## MgB12C2 (C2/c), holes
r²SCAN with spin–orbit coupling results
thermoelectric power (TEP) at 300 K with doping of 1e+18 per cubic centimetre: 582 uV/K
thermoelectric power (TEP) at 300 K with doping of 1e+19 per cubic centimetre: 385 uV/K
thermoelectric power (TEP) at 300 K with doping of 1e+20 per cubic centimetre: 198 uV/K
thermoelectric power (TEP) at 300 K with doping of 1e+21 per cubic centimetre: 75 uV/K

## Sb2AsS2 (C2/m), conduction electrons
HSE06 with spin–orbit coupling results
thermoelectric power (TEP) at 300 K with doping of 1e+18 per cubic centimetre: -382 uV/K
thermoelectric power (TEP) at 300 K with doping of 1e+19 per cubic centimetre: -196 uV/K
thermoelectric power (TEP) at 300 K with doping of 1e+20 per cubic centimetre: -66 uV/K
thermoelectric power (TEP) at 300 K with doping of 1e+21 per cubic centimetre: -39 uV/K

## CdZnTeSe (I212121), valence-band holes
r²SCAN with spin–orbit coupling results
remark: The undoped crystal's own electrons and holes change the coefficient by 10 μV/K or more up to 10¹⁸ per cm³ at 900 K, and the second set's often at heavier doping and lower temperature too. Those values hang on the gap, and on giving electrons and holes the same relaxation time. r2SCAN usually makes a gap too narrow. HSE06 gives these bands a gap of 1.41 eV
thermoelectric power (TEP) at 300 K with doping of 1e+18 per cubic centimetre: 429 uV/K
thermoelectric power (TEP) at 300 K with doping of 1e+19 per cubic centimetre: 249 uV/K
thermoelectric power (TEP) at 300 K with doping of 1e+20 per cubic centimetre: 116 uV/K
thermoelectric power (TEP) at 300 K with doping of 1e+21 per cubic centimetre: 38 uV/K

## CdIn4P4S (R3m), holes
r²SCAN with spin–orbit coupling results
remark: The undoped crystal's own electrons and holes change the coefficient by 10 μV/K or more up to 10¹⁸ per cm³ at 900 K, and the second set's often at heavier doping and lower temperature too. Those values hang on the gap, and on giving electrons and holes the same relaxation time. r2SCAN usually makes a gap too narrow. HSE06 gives these bands a gap of 1.28 eV
thermoelectric power (TEP) at 300 K with doping of 1e+18 per cubic centimetre: 465 uV/K
thermoelectric power (TEP) at 300 K with doping of 1e+19 per cubic centimetre: 276 uV/K
thermoelectric power (TEP) at 300 K with doping of 1e+20 per cubic centimetre: 128 uV/K
thermoelectric power (TEP) at 300 K with doping of 1e+21 per cubic centimetre: 33 uV/K

## Ge7Si25 (P1), conduction electrons
HSE06 with spin–orbit coupling results
thermoelectric power (TEP) at 300 K with doping of 1e+18 per cubic centimetre: -495 uV/K
thermoelectric power (TEP) at 300 K with doping of 1e+19 per cubic centimetre: -300 uV/K
thermoelectric power (TEP) at 300 K with doping of 1e+20 per cubic centimetre: -124 uV/K
thermoelectric power (TEP) at 300 K with doping of 1e+21 per cubic centimetre: -35 uV/K

## C2H6KN4O4P (Fdd2), electrons
r²SCAN with spin–orbit coupling results
remark: The electrons are so heavy that they may hop rather than move in bands, which the calculation assumes
thermoelectric power (TEP) at 300 K with doping of 1e+18 per cubic centimetre: -785 uV/K
thermoelectric power (TEP) at 300 K with doping of 1e+19 per cubic centimetre: -587 uV/K
thermoelectric power (TEP) at 300 K with doping of 1e+20 per cubic centimetre: -388 uV/K
thermoelectric power (TEP) at 300 K with doping of 1e+21 per cubic centimetre: -189 uV/K

## BiIn3S6 (P21/m), valence-band holes
r²SCAN with spin–orbit coupling results
thermoelectric power (TEP) at 300 K with doping of 1e+18 per cubic centimetre: 603 uV/K
thermoelectric power (TEP) at 300 K with doping of 1e+19 per cubic centimetre: 404 uV/K
thermoelectric power (TEP) at 300 K with doping of 1e+20 per cubic centimetre: 207 uV/K

## Bi2Ge2Te5 (R3m), conduction electrons
HSE06 with spin–orbit coupling results
thermoelectric power (TEP) at 300 K with doping of 1e+18 per cubic centimetre: 49 uV/K
thermoelectric power (TEP) at 300 K with doping of 1e+19 per cubic centimetre: 34 uV/K
thermoelectric power (TEP) at 300 K with doping of 1e+20 per cubic centimetre: -83 uV/K
thermoelectric power (TEP) at 300 K with doping of 1e+21 per cubic centimetre: -45 uV/K

## AuTe2I (Pmma), valence-band holes
r²SCAN with spin–orbit coupling results
remark: The undoped crystal's own electrons and holes change the coefficient by 10 μV/K or more up to 10²⁰ per cm³ at 300 K, up to 10²⁰ at 600 K and up to 10²⁰ at 900 K, and the second set's often at heavier doping and lower temperature too. Those values hang on the overlap, and on giving electrons and holes the same relaxation time. r2SCAN can close a real gap. HSE06 gives these bands no gap
thermoelectric power (TEP) at 300 K with doping of 1e+18 per cubic centimetre: 1 uV/K
thermoelectric power (TEP) at 300 K with doping of 1e+21 per cubic centimetre: 21 uV/K

## Ba2LaInO5 (Cmc21), conduction electrons
r²SCAN with spin–orbit coupling results
thermoelectric power (TEP) at 300 K with doping of 1e+18 per cubic centimetre: -386 uV/K
thermoelectric power (TEP) at 300 K with doping of 1e+19 per cubic centimetre: -198 uV/K
thermoelectric power (TEP) at 300 K with doping of 1e+20 per cubic centimetre: -62 uV/K

## As2SO6 (P21212), conduction electrons
r²SCAN with spin–orbit coupling results
thermoelectric power (TEP) at 300 K with doping of 1e+18 per cubic centimetre: -626 uV/K
thermoelectric power (TEP) at 300 K with doping of 1e+19 per cubic centimetre: -430 uV/K
thermoelectric power (TEP) at 300 K with doping of 1e+20 per cubic centimetre: -251 uV/K
thermoelectric power (TEP) at 300 K with doping of 1e+21 per cubic centimetre: -113 uV/K

## LiYCu2P2 (P-3m1), conduction electrons
r²SCAN with spin–orbit coupling results
remark: The undoped crystal's own electrons and holes change the coefficient by 10 μV/K or more up to 10²⁰ per cm³ at 300 K, up to 10²¹ at 600 K and up to 10²¹ at 900 K, and the second set's often at heavier doping and lower temperature too. Those values hang on the overlap, and on giving electrons and holes the same relaxation time. r2SCAN can close a real gap. HSE06 gives these bands no gap
thermoelectric power (TEP) at 300 K with doping of 1e+18 per cubic centimetre: -8 uV/K
thermoelectric power (TEP) at 300 K with doping of 1e+19 per cubic centimetre: -8 uV/K
thermoelectric power (TEP) at 300 K with doping of 1e+20 per cubic centimetre: -9 uV/K
thermoelectric power (TEP) at 300 K with doping of 1e+21 per cubic centimetre: -12 uV/K

## Bi4V2O11 (Cm), valence-band holes
r²SCAN with spin–orbit coupling results
thermoelectric power (TEP) at 300 K with doping of 1e+18 per cubic centimetre: 606 uV/K
thermoelectric power (TEP) at 300 K with doping of 1e+19 per cubic centimetre: 409 uV/K
thermoelectric power (TEP) at 300 K with doping of 1e+20 per cubic centimetre: 218 uV/K
thermoelectric power (TEP) at 300 K with doping of 1e+21 per cubic centimetre: 71 uV/K

## Ag2InGaO4 (P-3m1), valence-band holes
r²SCAN with spin–orbit coupling results
remark: The undoped crystal's own electrons and holes change the coefficient by 10 μV/K or more up to 10¹⁸ per cm³ at 600 K and up to 10¹⁹ at 900 K, and the second set's often at heavier doping and lower temperature too. Those values, of which some even have their sign reversed, hang on the gap, and on giving electrons and holes the same relaxation time. r2SCAN usually makes a gap too narrow. HSE06 gives these bands a gap of 1.74 eV
thermoelectric power (TEP) at 300 K with doping of 1e+18 per cubic centimetre: 768 uV/K
thermoelectric power (TEP) at 300 K with doping of 1e+19 per cubic centimetre: 570 uV/K
thermoelectric power (TEP) at 300 K with doping of 1e+20 per cubic centimetre: 372 uV/K
thermoelectric power (TEP) at 300 K with doping of 1e+21 per cubic centimetre: 179 uV/K

## Mg3(BO3)(OH)3 (P63/m), electrons
r²SCAN with spin–orbit coupling results
thermoelectric power (TEP) at 300 K with doping of 1e+18 per cubic centimetre: -461 uV/K
thermoelectric power (TEP) at 300 K with doping of 1e+19 per cubic centimetre: -267 uV/K
thermoelectric power (TEP) at 300 K with doping of 1e+20 per cubic centimetre: -103 uV/K
thermoelectric power (TEP) at 300 K with doping of 1e+21 per cubic centimetre: -21 uV/K

## orthorhombic SrSnO3 (Pnma), valence-band holes
r²SCAN with spin–orbit coupling results
thermoelectric power (TEP) at 300 K with doping of 1e+18 per cubic centimetre: 676 uV/K
thermoelectric power (TEP) at 300 K with doping of 1e+19 per cubic centimetre: 478 uV/K
thermoelectric power (TEP) at 300 K with doping of 1e+20 per cubic centimetre: 284 uV/K
thermoelectric power (TEP) at 300 K with doping of 1e+21 per cubic centimetre: 120 uV/K

## BaSn2O3 (Imma), conduction electrons
r²SCAN with spin–orbit coupling results
remark: The undoped crystal's own electrons and holes change the coefficient by 10 μV/K or more up to 10¹⁸ per cm³ at 900 K, and the second set's often at heavier doping and lower temperature too. Those values hang on the gap, and on giving electrons and holes the same relaxation time. r2SCAN usually makes a gap too narrow. HSE06 gives these bands a gap of 1.28 eV
thermoelectric power (TEP) at 300 K with doping of 1e+18 per cubic centimetre: -456 uV/K
thermoelectric power (TEP) at 300 K with doping of 1e+19 per cubic centimetre: -262 uV/K
thermoelectric power (TEP) at 300 K with doping of 1e+20 per cubic centimetre: -98 uV/K
thermoelectric power (TEP) at 300 K with doping of 1e+21 per cubic centimetre: -24 uV/K

## Bi2SeS2 (Immm), conduction electrons
HSE06 with spin–orbit coupling results
thermoelectric power (TEP) at 300 K with doping of 1e+18 per cubic centimetre: -368 uV/K
thermoelectric power (TEP) at 300 K with doping of 1e+19 per cubic centimetre: -188 uV/K
thermoelectric power (TEP) at 300 K with doping of 1e+20 per cubic centimetre: -85 uV/K
thermoelectric power (TEP) at 300 K with doping of 1e+21 per cubic centimetre: -27 uV/K

## Y2TeO6 (P212121), valence-band holes
HSE06 with spin–orbit coupling results
remark: The holes are so heavy that they may hop rather than move in bands, which the calculation assumes
thermoelectric power (TEP) at 300 K with doping of 1e+18 per cubic centimetre: 804 uV/K
thermoelectric power (TEP) at 300 K with doping of 1e+19 per cubic centimetre: 605 uV/K
thermoelectric power (TEP) at 300 K with doping of 1e+20 per cubic centimetre: 406 uV/K
thermoelectric power (TEP) at 300 K with doping of 1e+21 per cubic centimetre: 206 uV/K

## Ba3CaTi2O8 (P-3m1), valence-band holes
r²SCAN with spin–orbit coupling results
thermoelectric power (TEP) at 300 K with doping of 1e+18 per cubic centimetre: 788 uV/K
thermoelectric power (TEP) at 300 K with doping of 1e+19 per cubic centimetre: 590 uV/K
thermoelectric power (TEP) at 300 K with doping of 1e+20 per cubic centimetre: 391 uV/K
thermoelectric power (TEP) at 300 K with doping of 1e+21 per cubic centimetre: 191 uV/K

## Ca2Zr7O16 (R-3), conduction electrons
r²SCAN with spin–orbit coupling results
thermoelectric power (TEP) at 300 K with doping of 1e+18 per cubic centimetre: -730 uV/K
thermoelectric power (TEP) at 300 K with doping of 1e+19 per cubic centimetre: -531 uV/K
thermoelectric power (TEP) at 300 K with doping of 1e+20 per cubic centimetre: -332 uV/K
thermoelectric power (TEP) at 300 K with doping of 1e+21 per cubic centimetre: -130 uV/K

## LuScO3 (Pnma), holes
r²SCAN with spin–orbit coupling results
thermoelectric power (TEP) at 300 K with doping of 1e+18 per cubic centimetre: 744 uV/K
thermoelectric power (TEP) at 300 K with doping of 1e+19 per cubic centimetre: 546 uV/K
thermoelectric power (TEP) at 300 K with doping of 1e+20 per cubic centimetre: 350 uV/K
thermoelectric power (TEP) at 300 K with doping of 1e+21 per cubic centimetre: 163 uV/K

## Sr2ScSbO6 (P21/c), electrons
r²SCAN with spin–orbit coupling results
thermoelectric power (TEP) at 300 K with doping of 1e+18 per cubic centimetre: -487 uV/K
thermoelectric power (TEP) at 300 K with doping of 1e+19 per cubic centimetre: -297 uV/K
thermoelectric power (TEP) at 300 K with doping of 1e+20 per cubic centimetre: -144 uV/K
thermoelectric power (TEP) at 300 K with doping of 1e+21 per cubic centimetre: -42 uV/K

## K3Sb2(NO3)2F7 (C2/m), valence-band holes
HSE06 with spin–orbit coupling results
remark: The holes are so heavy that they may hop rather than move in bands, which the calculation assumes
thermoelectric power (TEP) at 300 K with doping of 1e+18 per cubic centimetre: 730 uV/K
thermoelectric power (TEP) at 300 K with doping of 1e+19 per cubic centimetre: 531 uV/K
thermoelectric power (TEP) at 300 K with doping of 1e+20 per cubic centimetre: 332 uV/K
thermoelectric power (TEP) at 300 K with doping of 1e+21 per cubic centimetre: 122 uV/K

## ordered inverse spinel Zn2SnO4 (P4122), conduction electrons
r²SCAN with spin–orbit coupling results
thermoelectric power (TEP) at 300 K with doping of 1e+18 per cubic centimetre: -313 uV/K
thermoelectric power (TEP) at 300 K with doping of 1e+19 per cubic centimetre: -135 uV/K
thermoelectric power (TEP) at 300 K with doping of 1e+20 per cubic centimetre: -36 uV/K

## BaHf(BO3)2 (R-3c), conduction electrons
r²SCAN with spin–orbit coupling results
thermoelectric power (TEP) at 300 K with doping of 1e+18 per cubic centimetre: -532 uV/K
thermoelectric power (TEP) at 300 K with doping of 1e+19 per cubic centimetre: -335 uV/K
thermoelectric power (TEP) at 300 K with doping of 1e+20 per cubic centimetre: -148 uV/K
thermoelectric power (TEP) at 300 K with doping of 1e+21 per cubic centimetre: -39 uV/K

## MgSeO4 (Cmcm), electrons
HSE06 with spin–orbit coupling results
thermoelectric power (TEP) at 300 K with doping of 1e+18 per cubic centimetre: -405 uV/K
thermoelectric power (TEP) at 300 K with doping of 1e+19 per cubic centimetre: -214 uV/K
thermoelectric power (TEP) at 300 K with doping of 1e+20 per cubic centimetre: -69 uV/K

## Mg3MoO6 (R-3), conduction electrons
r²SCAN with spin–orbit coupling results
thermoelectric power (TEP) at 300 K with doping of 1e+18 per cubic centimetre: -753 uV/K
thermoelectric power (TEP) at 300 K with doping of 1e+19 per cubic centimetre: -555 uV/K
thermoelectric power (TEP) at 300 K with doping of 1e+20 per cubic centimetre: -358 uV/K
thermoelectric power (TEP) at 300 K with doping of 1e+21 per cubic centimetre: -171 uV/K

## Li3N (P6/mmm), valence-band holes
HSE06 with spin–orbit coupling results
thermoelectric power (TEP) at 300 K with doping of 1e+18 per cubic centimetre: 618 uV/K
thermoelectric power (TEP) at 300 K with doping of 1e+19 per cubic centimetre: 421 uV/K
thermoelectric power (TEP) at 300 K with doping of 1e+20 per cubic centimetre: 230 uV/K
thermoelectric power (TEP) at 300 K with doping of 1e+21 per cubic centimetre: 82 uV/K

## In3AsSe3 (Cm), valence-band holes
HSE06 with spin–orbit coupling results
thermoelectric power (TEP) at 300 K with doping of 1e+18 per cubic centimetre: 587 uV/K
thermoelectric power (TEP) at 300 K with doping of 1e+19 per cubic centimetre: 389 uV/K
thermoelectric power (TEP) at 300 K with doping of 1e+20 per cubic centimetre: 194 uV/K
thermoelectric power (TEP) at 300 K with doping of 1e+21 per cubic centimetre: 28 uV/K

## Li2MgSi (P-43m), valence-band holes
r²SCAN with spin–orbit coupling results
remark: The undoped crystal's own electrons and holes change the coefficient by 10 μV/K or more up to 10¹⁹ per cm³ at 600 K and up to 10²⁰ at 900 K, and the second set's often at heavier doping and lower temperature too. Those values hang on the gap, and on giving electrons and holes the same relaxation time. r2SCAN usually makes a gap too narrow. HSE06 gives these bands a gap of 0.49 eV
thermoelectric power (TEP) at 300 K with doping of 1e+18 per cubic centimetre: 575 uV/K
thermoelectric power (TEP) at 300 K with doping of 1e+19 per cubic centimetre: 380 uV/K
thermoelectric power (TEP) at 300 K with doping of 1e+20 per cubic centimetre: 191 uV/K
thermoelectric power (TEP) at 300 K with doping of 1e+21 per cubic centimetre: 48 uV/K

## Ag3SiF7 (Cm), valence-band holes
r²SCAN with spin–orbit coupling results
remark: The undoped crystal's own electrons and holes change the coefficient by 10 μV/K or more up to 10¹⁸ per cm³ at 900 K, and the second set's often at heavier doping and lower temperature too. Those values hang on the gap, and on giving electrons and holes the same relaxation time. r2SCAN usually makes a gap too narrow. HSE06 gives these bands a gap of 2.96 eV; The holes are so heavy that they may hop rather than move in bands, which the calculation assumes
thermoelectric power (TEP) at 300 K with doping of 1e+18 per cubic centimetre: 740 uV/K
thermoelectric power (TEP) at 300 K with doping of 1e+19 per cubic centimetre: 542 uV/K
thermoelectric power (TEP) at 300 K with doping of 1e+20 per cubic centimetre: 345 uV/K
thermoelectric power (TEP) at 300 K with doping of 1e+21 per cubic centimetre: 158 uV/K